DFT results

Task: estimate the r2SCAN result for Ba2YAg5S6 (C2/m, monoclinic).
Answer: dimensionless Fröhlich coupling strength for electrons 1.42, polaron binding energy for electrons 41 meV, polaron mass for electrons 0.71 m0, valence-band Fröhlich constant 1.85, hole-polaron binding energy E_b 54 meV and hole polaron effective mass 1.3 m0

Task: estimate the r2SCAN+rVV10 and r2SCAN result for L-SbOF (Pnma, orthorhombic).
Answer: dimensionless Fröhlich coupling strength for electrons 3.23, polaron binding energy for electrons 169 meV, valence-band Fröhlich constant 3.77, hole-polaron binding energy E_b 196 meV and average LO phonon energy 50 meV

Q: What does r2SCAN give for delafossite AgAlO2 (R-3m)?
A: The dimensionless Fröhlich coupling strength for electrons is 1.04, the polaron binding energy for electrons is 69 meV, the polaron mass for electrons is 0.64 m0 and the average LO phonon energy is 67 meV.

Task: estimate the r2SCAN result for Mg3MoO6 (R-3, rhombohedral).
Answer: dimensionless Fröhlich coupling strength for electrons 5.07, polaron binding energy for electrons 409 meV, valence-band Fröhlich constant 8.14 and average LO phonon energy 75 meV

Task: estimate the r2SCAN+rVV10 and r2SCAN result for SrLaAuTeSe2 (Cmcm, orthorhombic).
Answer: dimensionless Fröhlich coupling strength for electrons 1.63, polaron binding energy for electrons 33 meV, polaron mass for electrons 0.91 m0, valence-band Fröhlich constant 1.79, hole-polaron binding energy E_b 36 meV and hole polaron effective mass 0.95 m0

Task: estimate the r2SCAN+rVV10 and r2SCAN result for BaTaNbS6 (P3).
Answer: dimensionless Fröhlich coupling strength for electrons 2.09, polaron binding energy for electrons 52 meV, polaron mass for electrons 2.1 m0, valence-band Fröhlich constant 1.87, hole-polaron binding energy E_b 46 meV and hole polaron effective mass 1.7 m0

Q: What does r2SCAN give for Y3AlS6 (Cmc21, orthorhombic)?
A: The dimensionless Fröhlich coupling strength for electrons is 1.78, the polaron binding energy for electrons is 72 meV, the polaron mass for electrons is 1.2 m0 and the average LO phonon energy is 40 meV.

Q: What does r2SCAN give for Cu2InAlSe3S (P1, triclinic)?
A: The dimensionless Fröhlich coupling strength for electrons is 0.227, the polaron binding energy for electrons is 7.0 meV, the polaron mass for electrons is 0.13 m0, the valence-band Fröhlich constant is 0.600, the hole-polaron binding energy E_b is 19 meV and the average LO phonon energy is 31 meV.

Q: What does r2SCAN give for BaSc2Ge3O10 (P21/m, monoclinic)?
A: The dimensionless Fröhlich coupling strength for electrons is 2.41, the polaron binding energy for electrons is 146 meV, the polaron mass for electrons is 0.91 m0, the valence-band Fröhlich constant is 8.50 and the average LO phonon energy is 59 meV.

Q: What does r2SCAN give for Sr2InTaO6 (C2/m, monoclinic)?
A: The dimensionless Fröhlich coupling strength for electrons is 2.38, the polaron binding energy for electrons is 161 meV, the polaron mass for electrons is 1.0 m0 and the average LO phonon energy is 66 meV.